First-principles data

According to GGA-PBE, rhombohedral Ag3As2Cs3 in R-3m has a total magnetic moment of 0.00 μB/formula unit.
At the r²SCAN level, triclinic Hf3O8Zr in P-1 shows a net magnetic moment of 0.00 μB per formula unit.
According to r²SCAN, tetragonal BaNNaO5Ta2 in P4mm has a total magnetic moment of 0.00 μB/formula unit.
At the r²SCAN level, hexagonal HLiMgO4Ta2 in P-6c2 shows a total spin moment of 0.00 μB per formula unit.
At the DFT-LDA level, L21 Co2SiV shows a net magnetic moment of 1.94 μB per formula unit.
According to GGA-PBE, tetragonal CoFe2Ni5Pt8 in I-42m (remark: another spin order may be lower) has a total magnetic moment of 12.93 μB per formula unit.
According to r2SCANh, trigonal N2SrZn2 in P-3m1 has a total magnetic moment of 0.00 μB per formula unit.
According to DFT-LDA, cubic AgCo in Pm-3m (remark: another spin order may be lower) has a total magnetic moment per formula unit of 1.75 μB.
At the r²SCAN level, CaCo3As8O16 in P2/m shows a net moment per formula unit of 3.00 μB.
According to r²SCAN, monoclinic Hf3Mo5Si4 in Pm has a net magnetic moment per formula unit of 0.00 μB.
At the r2SCAN+U level, K7Ba5Cu7O12 in C2/m shows a net moment of 0.00 μB per formula unit.
According to GGA-PBEsol, cubic CdMn3N in Pm-3m (remark: not the ground state) has a total spin moment of 4.27 μB/formula unit.
According to revPBE, hexagonal I3NiRb in P6_3/mmc (remark: other calculations of this phase find no net moment) has a total magnetic moment per formula unit of 2.0 μB.
According to GGA-PBEsol, monoclinic FeNi in C2/m has a total spin moment of 3.17 μB per formula unit.
At the r2SCAN+U level, rhombohedral Fe5K2O10 in R3 shows a net moment per formula unit of 0.00 μB.
According to r²SCAN, tetragonal Cd2Co2CuFe2Ni in P-4m2 (remark: another spin order may be lower) has a total spin moment of 9.73 μB/formula unit.
At the r²SCAN level, cubic platinous iodide in Im-3m shows a net magnetic moment per formula unit of 0.00 μB.
At the HSE level, cubic Co2FeSi in Pm-3m (remark: another spin order may be lower) shows a magnetic moment per formula unit of 6.0 μB.
At the r²SCAN level, orthorhombic GaPtY in Pnma shows a total spin moment of 0.00 μB per formula unit.
According to r²SCAN, YIn2O2 in R-3m has a magnetic moment of 0.00 μB per formula unit.
At the r²SCAN level, hexagonal PtSn3Ti2Zr3 in P6_3/mcm shows a total spin moment per formula unit of 2.10 μB.
At the PBE+U level, cubic CrF7Li4 in F-43m shows a net moment per formula unit of 3.0 μB.
At the r²SCAN level, rhombohedral BrCuLa2 in R-3m shows a net moment of 0.50 μB/formula unit.
At the GGA-PBEsol level, cubic Ce3GaN in Pm-3m shows a magnetic moment per formula unit of 1.78 μB.